First-principles data

Electron transport in CuLa₃GeS₇ (P6₃) was studied in HSE06+SOC, where its Seebeck coefficient at 300 K (doping 1e+18 per cm³) equals -526 μV/K, its Seebeck coefficient at 300 K (doping 1e+19 per cm³) equals -329 μV/K, its Seebeck coefficient at 300 K (doping 1e+20 per cm³) equals -148 μV/K and its Seebeck coefficient at 300 K (doping 1e+21 per cm³) equals -38 μV/K. Valence-band holes in Al₄CO₄ (Cmc2₁) was studied in r²SCAN+SOC (remark: The holes are so heavy that they may hop rather than move in bands, which the calculation assumes), where its Seebeck coefficient at 300 K (doping 1e+18 per cm³) equals 816 μV/K, its Seebeck coefficient at 300 K (doping 1e+19 per cm³) equals 618 μV/K, its Seebeck coefficient at 300 K (doping 1e+20 per cm³) equals 419 μV/K and its Seebeck coefficient at 300 K (doping 1e+21 per cm³) equals 220 μV/K. Electron transport in melilite-type MgSr₂Si₂O₇ was studied in HSE06+SOC, where its Seebeck coefficient at 300 K (doping 1e+18 per cm³) equals -391 μV/K, its Seebeck coefficient at 300 K (doping 1e+19 per cm³) equals -201 μV/K and its Seebeck coefficient at 300 K (doping 1e+20 per cm³) equals -62 μV/K. Valence-band holes in AgCaSb (Pnma) was studied in HSE06+SOC, where its Seebeck coefficient at 300 K (doping 1e+18 per cm³) equals 276 μV/K, its Seebeck coefficient at 300 K (doping 1e+19 per cm³) equals 110 μV/K and its Seebeck coefficient at 300 K (doping 1e+20 per cm³) equals 37 μV/K.